crystal & symmetry & method & result \\
\hline
AsCu$_2$ & No. 225 & DFT (LDA) & unit cell volume (Z = 4) 172.7 Å³ \\
O$_6$Ru$_2$Sr & No. 162 & revTPSS & unit cell volume 124.5 Å³; number of atoms in the cell 9; volume per atom 13.84 Å³ \\
AlBa$_7$Bi$_2$O$_2$ & No. 139 & DFT-PBEsol & unit cell volume (Z = 2) 813.9 Å³ \\
PdSi$_2$V$_2$ & No. 71 & DFT-PBEsol & unit cell volume (Z = 2) 134.6 Å³ \\
AlAuFe$_8$ & No. 160 & DFT-r2SCAN & unit cell volume (hexagonal axes, Z = 3) 376.2 Å³ \\
CaMgZr2N4 & R3m & DFT-r2SCAN & unit cell volume (hexagonal axes, 24 atoms) 313.4 Å³; volume per atom 13.06 Å³ \\
Al$_6$NbTi & No. 123 & revTPSS & unit cell volume (8 atoms) 125.1 Å³ \\
AuClO$_2$Sr$_2$ & No. 166 & MACE-MPA-0 (machine-learned potential) & unit cell volume (hexagonal axes, Z = 3) 409.2 Å³ \\